Simulation summary

With r²SCAN+rVV10 and r²SCAN, we obtain for BeTe2Zn (Pmn21) an elastic constant (C44) of 27.0 GPa, an elastic constant (C55) of 25.3 GPa and an elastic constant (C66) of 32.3 GPa.
With r²SCAN, we obtain for Ba4InIrO8 (Cmmm) an elastic constant (C11) of 172 GPa, an elastic constant (C12) of 68.1 GPa, an elastic constant (C13) of 71.3 GPa, an elastic constant (C22) of 187 GPa, an elastic constant (C23) of 66.8 GPa and an elastic constant (C33) of 167 GPa.
Calculations on HfZr2Rh3 (Immm) with r²SCAN yield an elastic constant (C44) of 85.6 GPa, an elastic constant (C55) of 42.6 GPa and an elastic constant (C66) of 82.2 GPa.
Calculations on B6DyNi12 (R-3m) with r²SCAN yield an elastic constant (C11) of 358 GPa, an elastic constant (C12) of 153 GPa, an elastic constant (C13) of 140 GPa, an elastic constant (C33) of 357 GPa, an elastic constant (C44) of 112 GPa and an elastic constant (C14) of -22.6 GPa.
With r²SCAN+rVV10, we obtain for TiTaSe4 (P2/m) an elastic constant (C11) of 135 GPa, an elastic constant (C12) of 28.5 GPa, an elastic constant (C13) of 9.8 GPa, an elastic constant (C22) of 135 GPa, an elastic constant (C23) of 10.3 GPa and an elastic constant (C33) of 43.7 GPa.
Calculations on AgLa2MnSe5 (Cmcm) with r²SCAN yield an elastic constant (C11) of 105 GPa, an elastic constant (C12) of 52.3 GPa, an elastic constant (C13) of 39.6 GPa, an elastic constant (C22) of 113 GPa, an elastic constant (C23) of 49.0 GPa and an elastic constant (C33) of 99.9 GPa.
With r²SCAN, we obtain for AgBF5 (C2/c) an elastic constant (C44) of 1.8 GPa, an elastic constant (C55) of 17.8 GPa, an elastic constant (C66) of 3.1 GPa, an elastic constant (C15) of -4.2 GPa, an elastic constant (C25) of 5.0 GPa and an elastic constant (C35) of 9.6 GPa.
With r²SCAN, we obtain for Cu3Sb4V2 (P63/mmc) an elastic constant (C11) of 179 GPa, an elastic constant (C12) of 66.2 GPa, an elastic constant (C13) of 50.3 GPa, an elastic constant (C33) of 186 GPa and an elastic constant (C44) of 45.2 GPa.
Calculations on Au4Y2Zn (C2/m) with r²SCAN yield an elastic constant (C44) of 16.6 GPa, an elastic constant (C55) of 24.4 GPa, an elastic constant (C66) of 10.4 GPa, an elastic constant (C15) of 21.3 GPa, an elastic constant (C25) of -8.7 GPa and an elastic constant (C35) of -6.7 GPa.
With r²SCAN, we obtain for Ca2NbN3 (C2/c) an elastic constant (C44) of 35.1 GPa, an elastic constant (C55) of 88.9 GPa, an elastic constant (C66) of 85.6 GPa, an elastic constant (C15) of -6.9 GPa, an elastic constant (C25) of 24.2 GPa and an elastic constant (C35) of -31.8 GPa.
Calculations on CrMn2O6Sb (P21/c) with r²SCAN+U yield an elastic constant (C46) of -2.1 GPa.
With r²SCAN, we obtain for AgAu2CuMg2Zr2 (P-4m2) an elastic constant (C11) of 182 GPa, an elastic constant (C12) of 65.1 GPa, an elastic constant (C13) of 102 GPa, an elastic constant (C33) of 146 GPa, an elastic constant (C44) of 56.1 GPa and an elastic constant (C66) of 23.5 GPa.